DFT-r2SCAN run on IrO3 (No. 182) finished: 11 component of the elastic stiffness tensor in Voigt notation = 306 GPa, 12 component of the elastic stiffness tensor in Voigt notation = 117 GPa, 13 component of the elastic stiffness tensor in Voigt notation = 150 GPa, 33 component of the elastic stiffness tensor in Voigt notation = 314 GPa, 44 component of the elastic stiffness tensor in Voigt notation = 187 GPa
DFT-r2SCAN run on Mo6SrSe4S4 (No. 1) finished: 45 component of the elastic stiffness tensor in Voigt notation = 11.5 GPa, 46 component of the elastic stiffness tensor in Voigt notation = -8.8 GPa, 56 component of the elastic stiffness tensor in Voigt notation = -7.3 GPa
DFT-r2SCAN run on Al7Ag4 (No. 12) finished: 46 component of the elastic stiffness tensor in Voigt notation = -1.4 GPa
DFT-r2SCAN run on Tb3Si2S8I (No. 15) finished: 46 component of the elastic stiffness tensor in Voigt notation = -1.1 GPa